First-principles data

TiSi in Pnma, orthorhombic | r²SCAN | formation energy of the most stable exchange antisite pair 4.57 eV
InScTe2 in R-3m, rhombohedral | r2SCAN+rVV10 | formation energy of the most stable exchange antisite pair 1.57 eV
ordered Mg0.75Cd0.25S in P-43m, cubic, elements: metals | HSE06 | formation energy of the most stable exchange antisite pair 0.01 eV
A15 V3Si in Pm-3n, cubic, elements: metals | r²SCAN | formation energy of the most stable exchange antisite pair 1.49 eV
Al2Ac in Fd-3m, cubic, elements: metals | r²SCAN | formation energy of the most stable exchange antisite pair 3.18 eV
WTaCsO6 in P4122, tetragonal, elements: metals | r²SCAN | formation energy of the most stable exchange antisite pair -0.03 eV
AuRbPo in P63/mmc, hexagonal, elements: metals | r2SCAN+rVV10 (remark: another defect is cheaper) | formation energy of the most stable exchange antisite pair 2.48 eV
AlFe8 in R-3, rhombohedral, elements: metals | r²SCAN | formation energy of the most stable exchange antisite pair 0.03 eV